Simulation summary

| compound | functional | remark | result |
|---|---|---|---|
| tetragonal BaTiO3(100) with a tetragonal CaO2(001) overlayer | r²SCAN+rVV10 | - | work of separation 0.880 J/m^2; closest atomic contact across the interface 2.00 Å; dipole-induced potential shift at the interface -0.908 eV |
| cubic C(110) with a tetragonal MgF2(100) overlayer | r²SCAN+rVV10 | - | work of separation 0.234 J/m^2 |
| rhombohedral ZnPdF6(12-32) with a cubic AuZn(100) overlayer | r²SCAN+rVV10 | this method failed a lab check: work of separation | work of separation 3.43 J/m^2 |
| tetragonal LuPO4(100) with a cubic Ge(111) overlayer | r²SCAN+rVV10 | - | work of separation 0.77 J/m^2; closest atomic contact across the interface 2.04 Å; dipole-induced potential shift at the interface 0.44 eV |
| P63/mmc La(0001) on P63/mmc Pr(0001) | r²SCAN+rVV10 | - | work of separation 1.72 J/m^2; closest atomic contact across the interface 3.60 Å; contact potential difference V_CPD 0.0115 eV |
| fcc Co(110) with an orthorhombic PtGe2(110) overlayer | r²SCAN+rVV10 | - | work of separation 2.99 J/m^2; closest atomic contact across the interface 2.32 Å; contact potential difference V_CPD -0.03 eV |
| P42/mnm TaO2(100) on F-43m AlSb(111)A, fit 2 | r²SCAN+rVV10 | this method failed a lab check: work of separation | work of separation 1.41 J/m^2 |
| cubic Fe(100) with a tetragonal YSi2(001) overlayer | r²SCAN+rVV10 | - | work of separation 4.10 J/m^2; closest atomic contact across the interface 2.36 Å; contact potential difference V_CPD 0.758 eV |
| Pm-3m CoAl(110) on P213 PtAl(110), fit 2 | r²SCAN+rVV10 | - | work of separation 3.29 J/m^2; closest atomic contact across the interface 2.28 Å; contact potential difference V_CPD 0.270 eV |
| cubic CdSe(100) with a chalcopyrite ZnSnSb2(100) overlayer, coincidence cell 3 | r²SCAN+rVV10 | - | work of separation 1.06 J/m^2; minimum atom–atom separation across the interface 2.50 Å; dipole-induced energy shift at the interface -0.07 eV |
| hexagonal BN(0001) with a rhombohedral AgScO2(0001) overlayer | r²SCAN+rVV10 | - | work of separation 0.593 J/m^2; closest atomic contact across the interface 2.45 Å; dipole-induced potential shift at the interface 0.624 eV |
| monoclinic HfZrO4(001) [ferroelectric hafnia (100)] with a cubic HfC(100) overlayer | r²SCAN+rVV10 | this method failed a lab check: work of separation | work of separation 2.06 J/m^2 |
| monoclinic ZrTe3(001) with a tetragonal TaP(101) overlayer | r²SCAN+rVV10 | - | work of separation 0.973 J/m^2; closest atomic contact across the interface 2.72 Å; contact potential difference V_CPD -0.249 eV |
| tetragonal Ga2AsP(001) [zincblende (100)] with a cubic BaMoO3(100) overlayer, coincidence cell 4 | r²SCAN+rVV10 | this method failed a lab check: work of separation | work of separation 1.62 J/m^2 |
| β-Lu2Si2O7(110) with a cubic PbS(100) overlayer | r²SCAN+rVV10 | - | work of separation 0.58 J/m^2; closest atomic contact across the interface 2.41 Å; dipole-induced potential shift at the interface -0.80 eV |
| Pnma Ni2Si(101) on P63/mmc MnAs(10-10) | r²SCAN+rVV10 | - | work of separation 2.32 J/m^2; closest atomic contact across the interface 2.24 Å; contact potential difference V_CPD 0.0587 eV |
| monoclinic Al2O3(100) with a rock-salt LiH(100) overlayer | r²SCAN+rVV10 | - | work of separation 1.37 J/m^2; closest atomic contact across the interface 1.89 Å; dipole-induced potential shift at the interface -0.755 eV |
| perovskite CaSnO3(100) with a rutile RuO2(100) overlayer | r²SCAN+rVV10 | this method failed a lab check: work of separation | work of separation 2.46 J/m^2 |
| cubic MgS(100) with a cubic YB12(100) overlayer | r²SCAN+rVV10 | this method failed a lab check: work of separation | work of separation 0.858 J/m^2 |
| rhombohedral Ba2NF(10-14) with a tetragonal Sn(110) overlayer | r²SCAN+rVV10 | this method failed a lab check: work of separation | work of separation 1.13 J/m^2 |
| P-3m1 MgO2H2(0001) on P63/mmc MoS2(0001) | r²SCAN+rVV10 | - | work of separation 0.310 J/m^2; closest atomic contact across the interface 2.79 Å; dipole-induced potential shift at the interface -0.423 eV |
| TaSi2(11−21) (C40 structure) covered by Re(0001) | r²SCAN+rVV10 | this method failed its lab check | work of separation 4.91 J/m^2; work of adhesion (capped at twice the metal surface energy) 4.91 J/m^2; wetting angle θ 58 ° |
| Pnma GdGaO3(100) on P2/c ScNbO4(110) | r²SCAN+rVV10 | - | work of separation 1.53 J/m^2; closest atomic contact across the interface 2.16 Å; dipole-induced potential shift at the interface -1.32 eV |
| body-centered tetragonal In(001) with a cubic NbO(100) overlayer | r²SCAN+rVV10 | - | work of separation 2.47 J/m^2; closest atomic contact across the interface 2.87 Å; contact potential difference V_CPD -1.12 eV |